DFT results

Task: estimate the PET-OMAD-S (machine-learned potential) result for BeAg2PbTe4 (I-42m, #121).
Answer: softest optical mode frequency at q = 0 (negative if unstable) 21.67 cm-1

Task: estimate the r2SCAN result for Li3Sr2C6O6N6F (P63/m, #176).
Answer: elastic stiffness C11 165 GPa, elastic stiffness C12 53.6 GPa, elastic stiffness C13 24.8 GPa, elastic stiffness C33 116 GPa and elastic stiffness C44 13.5 GPa

Q: What does r2SCAN+rVV10 give for C16H17N (P21, #4)?
A: The formation energy is -0.01 eV/atom.

Q: What does r2SCAN+rVV10 give for a neutral N vacancy in CaPbN (P4/nmm)?
A: The total magnetic moment change ΔM upon vacancy formation is 0.00 μB.

Task: estimate the r2SCAN result for Zr2Ni2Sn (P4/mbm).
Answer: n(Sn 5p) per atom summed over filled states 3.0 and Sn 5p-band center vs. EF (occupied states) -3.46 eV

Q: What does r2SCAN+U give for Ba3Fe2WO9 (P-3m1, #164) (T = 600 K)?
A: The frequency at 50% cumulative lattice thermal conductivity is 65 cm-1 and the frequency at 90% cumulative lattice thermal conductivity is 303 cm-1.

Task: estimate the BEEF-vdW result for HgGeS (P3m1).
Answer: softest optical mode frequency at q = 0 (negative if unstable) 19.14 cm-1

Task: estimate the r2SCAN result for CaCd2As2 (P-3m1, #164).
Answer: ν of the strongest IR band 166 cm-1, maximum IR mode intensity 1116 km/mol, ΣI_IR 1720 km/mol and highest polar LO phonon frequency 217 cm-1

Q: What does PBEsol give for AgAlGeS4 (C2, #5) (remark: doubtful: it relaxed to a cell whose proportions differ from the given one's by over 8%)?
A: The formation energy is -0.54 eV/atom.

Task: estimate the r2SCAN result for Sc4Ni3Al16 (P4/mmm, #123).
Answer: average interband dielectric loss factor ε″ over the 800–2500 nm band 36

Q: What does r2SCAN+U give for Li2MgMnBr6 (R3, #146)?
A: The energy above hull (E_hull) is 37 meV/atom and the ρ is 3.90 g/cm3.

Q: What does r2SCAN-L give for CuAl (Pnma, #62) (with the lattice vectors of AuAl)?
A: The density of states N(E) averaged over approximately EF ± 0.2 eV is 0.322 states/eV per atom.

Q: What does WC give for VNi2Si2 (I4/mmm) (remark: doubtful: it includes the strain energy of another functional's geometry)?
A: The formation energy is -0.43 eV/atom.

Task: estimate the r2SCAN+rVV10 result for C14H8CuN8 (Cc).
Answer: elastic stiffness C46 0.3 GPa

Task: estimate the r2SCAN result for NiRh2Sn4 (R-3m, #166) (remark: metallic, and in good metals electrons carry most of the heat).
Answer: ratio of bulk modulus to shear modulus 2.69, longitudinal sound velocity 4.51 km s⁻¹, transverse sound velocity 2.25 km s⁻¹, Debye sound velocity vD 2.52 km s⁻¹, Debye characteristic temperature 279 K and κ_min 0.69 W/(m K)

Q: What does r2SCAN with HSE06's shift give for non-crystalline Sn0.46In0.39Ga0.15Ox (remark: a learned potential made the glass)?
A: The theoretical Tauc gap energy ET is 2.269 eV and the refractive index n at λ = 633 nm is 2.082.